1. ZnH2 in P42/mnm, carriers: electrons: PBEsol, with the gap widened to HSE06's electronic part of the relative permittivity after widening the bandgap to that of HSE06 8.0, ε_static (E_g widened to the HSE06 value) 30.0
2. B1 MgS, carriers: holes: PBEsol, with the gap widened to HSE06's electronic part of the relative permittivity after widening the bandgap to that of HSE06 4.9, ε_static (E_g widened to the HSE06 value) 14.3